Q: What does r2SCAN give for Na2HfReO6 (I4/m, no. 87)?
A: The E_form is -2.46 eV per atom.

Task: estimate the r2SCAN+rVV10 result for Sc4Bi2SbAs (P2/m, no. 10).
Answer: average QTAIM charge of Sc 1.58 e, average QTAIM charge of Bi -1.46 e, average QTAIM charge of Sb -1.62 e and average QTAIM charge of As -1.78 e

Q: What does r2SCAN + spin-orbit coupling give for holes in CaHPO4·2H2O (Cc) (remark: The holes are so heavy that they may hop rather than move in bands, which the calculation assumes)?
A: The maximum power factor divided by relaxation time at room temperature is 8.2 ×10¹⁰ W/(m K² s), the maximum power factor divided by relaxation time at 600 K is 7.8 ×10¹⁰ W/(m K² s) and the maximum power factor divided by relaxation time at 900 K is 6.6 ×10¹⁰ W/(m K² s).

Task: estimate the r2SCAN with HSE06 band edges result for C replacing O in BaSb2O6 (P-31m, no. 162) (remark: further charges may be stable).
Answer: (2+/0) CTL above the VBM 3.04 eV and (2+/0) CTL below the CBM 1.78 eV

Task: estimate the r2SCAN result for NaAc(SO4)2 (P-1, no. 2).
Answer: O 2p PDOS per atom integrated over occupied states 4.8 and mean energy of the filled oxygen 2p states measured from the valence band edge -2.65 eV

Q: What does PBEsol give for Nb2CoSi2 (Immm, no. 71)?
A: The vL (polycrystal) is 7.493 km/s, the shear sound speed (polycrystalline) is 4.361 km/s and the elastic Debye temperature θD is 599.6 K.

Q: What does r2SCAN give for Ca3Au8Bi (P3m1, no. 156)?
A: The unscreened Drude plasma energy is 3.40 eV, the smallest principal Drude plasma energy ħω_p is 3.16 eV, the energy of the lowest plasmon mode is 9.30 eV, the −Re(ε)/Im(ε) at a wavelength of 633 nm is 0.55, the αs (opaque sample) is 35 % and the visible transmittance T_vis at a film thickness of 10 nm is 30 %.

Task: estimate the r2SCAN + spin-orbit coupling result for positive charge carriers (holes) in Ag2HgGeS4 (I-42m, no. 121) (remark: The undoped crystal's own electrons and holes change the coefficient by 10 μV/K or more up to 10¹⁸ per cm³ at 600 K and up to 10¹⁹ at 900 K, and the second set's often at heavier doping and lower temperature too. Those values, of which some even have their sign reversed, hang on the gap, and on giving electrons and holes the same relaxation time. r2SCAN usually makes a gap too narrow. HSE06 gives these bands a gap of 1.22 eV).
Answer: Seebeck coefficient (1e+18 cm⁻³ doping, 600 K) 476 μV/K, Seebeck coefficient (1e+19 cm⁻³ doping, 600 K) 523 μV/K, Seebeck coefficient (1e+20 cm⁻³ doping, 600 K) 332 μV/K and Seebeck coefficient (1e+21 cm⁻³ doping, 600 K) 156 μV/K

Q: What does r2SCAN give for Ag2AuZn7 (Cm, no. 8)?
A: The ε2^inter(0.5 eV) is 93, the ε2^inter(0.75 eV) is 59, the ε2^inter(1 eV) is 39, the ε2^inter(1.25 eV) is 25, the ε2^inter(1.5 eV) is 28 and the ε2^inter(2 eV) is 20.

Q: What does Slack's formula on r2SCAN's elastic constants give for K2CuVSe2S2 (Fdd2, no. 43)?
A: The Slack-model lattice thermal conductivity κL at room temperature is 0.8 W/m·K.

Q: What does r2SCAN give for the (101) face of Zr2Ge (I4/mcm, no. 140) (10.4 Å film)?
A: The WF is 3.38 eV.

Task: estimate the r2SCAN+rVV10 result for Mo2Ta2S5Te3 (P3m1).
Answer: K0 49 GPa

Q: What does r2SCAN give for LiBa4Sb3O12 (Im-3m, no. 229)?
A: The specific heat at constant volume at 298 K is 0.366 kJ/(kg K).

Q: What does r2SCAN give for YSc2Zn6 (P6/mmm, no. 191)?
A: The K0 is 81 GPa.

Task: estimate the r2SCAN shifted to the HSE06 gap result for Ba2PuHfO6 (R-3, no. 148).
Answer: n⊥c (λ = 589 nm) 2.01 and real part of the refractive index for E ∥ c at 589 nm 1.99

Q: What does HSE06 give for Ge- or Si-site Sn at the SiO2-on-Si0.75Ge0.25(001) interface (1.66×10¹⁴ per cm²) (remark: energies inside the oxide are probably several eV too high; an idealized interface; this method failed its lab check)?
A: The site energy when replacing silicon in the interior of Si0.75Ge0.25, with the main interface site taken as zero is 0.11 eV, the E(Si site, Si0.75Ge0.25 atomic layer 3) − E(main interface site) is 0.06 eV, the E(Ge site, Si0.75Ge0.25 atomic layer 3) − E(main interface site) is 0.00 eV and the site energy when replacing silicon in the interior of SiO2, with the main interface site taken as zero is 4.46 eV.

Q: What does r2SCAN give for Cs12Rb3Au4 (Im-3m, no. 229)?
A: The total magnetic moment per atom is 0.00 Bohr magnetons per atom.

Task: estimate the r2SCAN result for TbScGe2O7 (C2, no. 5).
Answer: ΔE(VB1–VB2) 0.10 eV

Task: estimate the r2SCAN+U result for MnSn(BO3)2 (R-3, no. 148) (at 600 K).
Answer: median phonon mean free path for heat conduction 20 nm, median heat-carrier speed 3.6 km/s and median relaxation time τ of the heat carriers 4.8 ps

Task: estimate the PBEsol+SOC result for rock-salt InSe (Fm-3m) (+0.75% biaxial strain in the (001) plane) (remark: doubtful: the k-mesh, or the interpolation on it, may be too coarse).
Answer: elastic strain energy 0.978 meV/atom and average in-plane stress (σxx + σyy)/2 (tensile > 0) 0.719 GPa

Q: What does r2SCAN+rVV10 give for CsNa2Sb (Pmmn, no. 59)?
A: The conduction-band density-of-states effective mass is 0.16 m0, the effective conduction band density of states (300 K) is 1.7e+18 cm^-3, the energy difference between the first and second conduction bands is 0.50 eV, the mh* is 0.98 m0, the density of states effective mass of holes is 2.7 m0 and the effective valence band density of states (300 K) is 1.1e+20 cm^-3.

Task: estimate the r2SCAN + spin-orbit coupling result for C7H4N3OTl (P-1, no. 2) (remark: The holes are so heavy that they may hop rather than move in bands, which the calculation assumes).
Answer: undoped conductivity σ divided by scattering time τ at 900 K 2.8e-05 ×10¹⁸ per Ω m s

Q: What does r2SCAN give for ZnAl2O4 spinel (at 600 K)?
A: The lattice thermal conductivity is 13 W/m·K, the lattice thermal conductivity without isotope scattering is 13 W/m·K, the lattice thermal conductivity κL for 100 nm grains is 8.8 W/m·K, the lattice component of thermal diffusivity is 3.2 mm²/s, the CV is 3.94 MJ/(m³ K) and the heat-capacity-weighted mean anharmonic linewidth relative to frequency (%) is 2.0.

Task: estimate the r2SCAN+rVV10 result for Sr2LaY2Se4I2 (R-3m).
Answer: E_form -2.08 eV per atom